When Sc₃GaCN [P3̄m1] is calculated with GGA-PBEsol, the density of states N(E) averaged over approximately E_F ± 0.4 eV is 0.608 states/eV per atom.
When a neutral vacancy on the Y sublattice (14-fold site) in Y₆NiIn₂ [P6̄2m] (supercell of 27 atoms) is calculated with r²SCAN+SOC, the density of states N(E) averaged over approximately E_F ± 0.4 eV is 1.115 states/eV per atom.
When Ti6ZnSn [P4/mmm] (1 + 1 superlattice) is calculated with TPSS, the density of states N(E) averaged over approximately E_F ± 0.4 eV is 1.290 states/eV per atom.
We ran GGA-PBEsol on a neutral Au vacancy (8-fold site) in LaAu5Ga2Sn [P4/mmm] (36-atom cell) and found that its density of states N(E) averaged over approximately E_F ± 0.4 eV is 0.410 states/eV per atom.
We ran OFR2 on Pt₂Pd₂Ni₂AlGa [Pmmm] (superlattice with 1/1 periodicity) and found that its density of states N(E) averaged over approximately E_F ± 0.4 eV is 0.748 states/eV per atom, its spin polarization near E_F is -29.81 % and its maximum local spin moment is 0.502 Bohr magnetons.
We ran AM05 on Hf₃ZrRe₈ [P3m1] and found that its density of states N(E) averaged over approximately E_F ± 0.4 eV is 0.881 states/eV per atom.
When a neutral Hf vacancy in HfZrGe2 [R-3m] (52-atom cell) is calculated with HSE, the density of states N(E) averaged over approximately E_F ± 0.4 eV is 0.260 states/eV per atom.
When BaPtSn₂Si [I4mm] is calculated with mBEEF, the density of states N(E) averaged over approximately E_F ± 0.4 eV is 0.306 states/eV per atom and the mixing enthalpy with respect to I4mm BaPtSn₃ and I4mm BaPtSi₃ is 40.24 meV/atom.
When Fe₁₆Co₄Ni₁₁Pt [Fmmm] is calculated with r²SCAN+rVV10, the density of states N(E) averaged over approximately E_F ± 0.4 eV is 0.742 states/eV per atom, the spin polarization near E_F is -63.47 % and the maximum local spin moment is 3.042 Bohr magnetons.
When a Sr-for-La substitution in La₂IrRh₃Ga₄ [C222] (substitution level 1/6) is calculated with optB88-vdW, the density of states N(E) averaged over approximately E_F ± 0.4 eV is 0.491 states/eV per atom.
When MnPdNi2 [P4/mmm] is calculated with TASK, the density of states N(E) averaged over approximately E_F ± 0.4 eV is 0.642 states/eV per atom, the spin polarization near E_F is -58.76 % and the maximum local spin moment is 3.955 Bohr magnetons.
We ran N12 on a Ge-for-In substitution (site 1 of 2) in Pd₁₂In₃Sn [P4/mmm] (substitution level 1/6) and found that its density of states N(E) averaged over approximately E_F ± 0.4 eV is 0.684 states/eV per atom.
When LaYCd₆ [P4/nmm] (superlattice with 2/2 periodicity) is calculated with HSE (remark: doubtful: the k-mesh, or the interpolation on it, may be too coarse), the density of states N(E) averaged over approximately E_F ± 0.4 eV is 0.311 states/eV per atom.
We ran SOGGA on Ru₂CoNi₃Al₆ [P3m1] and found that its density of states N(E) averaged over approximately E_F ± 0.4 eV is 0.508 states/eV per atom.
We ran vdW-DF2 on a Cu-for-Mg substitution in MgV₂O₄ [I4₁/amd] (substitution level 1/4) (remark: not the ground state) and found that its density of states N(E) averaged over approximately E_F ± 0.4 eV is 0.608 states/eV per atom, its spin polarization near E_F is 92.89 %, its total magnetic moment per cell is 14.94 Bohr magnetons and its maximum local spin moment is 1.740 Bohr magnetons.
We ran GGA-PBEsol on LaZnHfAs3 [P21/m] and found that its density of states N(E) averaged over approximately E_F ± 0.4 eV is 0.152 states/eV per atom.
When a neutral H interstitial in NbW₅Mo₂ [C2/m] (supercell of 24 atoms) is calculated with GGA-PBEsol, the density of states N(E) averaged over approximately E_F ± 0.4 eV is 0.478 states/eV per atom.
We ran DFT-LDA on YCu4Ga6 [P-6m2] and found that its density of states N(E) averaged over approximately E_F ± 0.4 eV is 0.328 states/eV per atom.
We ran BEEF-vdW on BaCaIn2Bi4 [Imma] (remark: doubtful) and found that its density of states N(E) averaged over approximately E_F ± 0.4 eV is 0.411 states/eV per atom.
When SnGe₇C₄ [P3m1] (+1% strain along [112̄0], no Poisson relaxation) is calculated with LAK, the density of states N(E) averaged over approximately E_F ± 0.4 eV is 0.125 states/eV per atom.
When MAX-phase Zr₂InN is calculated with GGA-PBEsol, the density of states N(E) averaged over approximately E_F ± 0.4 eV is 0.395 states/eV per atom.
We ran GGA-PBEsol on a Rh-for-Si substitution in iron disilicide (FeSi₂) [P4/mmm] (substitution level 1/16) and found that its density of states N(E) averaged over approximately E_F ± 0.4 eV is 0.416 states/eV per atom.
When NbMoS₂Se₂ [Pmm2] is calculated with SG4, the density of states N(E) averaged over approximately E_F ± 0.4 eV is 0.539 states/eV per atom.
When Ti2NbCo6Ni3 [R3m] (+1% biaxial strain in the (11-20) plane, other dimensions held) is calculated with r²SCAN, the density of states N(E) averaged over approximately E_F ± 0.4 eV is 0.965 states/eV per atom, the total energy per atom referenced to zero strain is 3.922 meV/atom and the average of the two in-plane principal stresses (tension taken as positive) is 5.275 GPa.